r2SCAN meta-GGA predicts that 69.3TiO2–24.2Nb2O5–6.5La2O3 glass (mol%) (remark: a learned potential made the glass) has a static relative permittivity ε_r of 28.556. r2SCAN meta-GGA predicts that 61.3Ta2O5–24.2BaO–14.5GeO2 glass (mol%) (remark: a learned potential made the glass) has a static relative permittivity ε_r of 16.655. r2SCAN meta-GGA predicts that amorphous Zn72Sn18Hf10 oxide (remark: a learned potential made the glass) has a static relative permittivity ε_r of 13.933. r2SCAN meta-GGA gives amorphous La54Zr39Si7 oxide (remark: a learned potential made the glass) a static relative permittivity ε_r of 22.3. r2SCAN meta-GGA gives amorphous Zn36Sn30Ga29In5 oxide (remark: a learned potential made the glass) a static relative permittivity ε_r of 13.223. r2SCAN meta-GGA predicts that As32S63Se5 glass (remark: a learned potential made the glass) has a static relative permittivity ε_r of 9.122. r2SCAN meta-GGA predicts that 58.6HfO2–14.9Al2O3–26.4TiO2 glass (mol%) (remark: a learned potential made the glass) has a static relative permittivity ε_r of 17.9. r2SCAN meta-GGA gives 31.6Al2O3–52.6GeO2–15.8ZrO2 glass (mol%) (remark: a learned potential made the glass) a static relative permittivity ε_r of 10.322.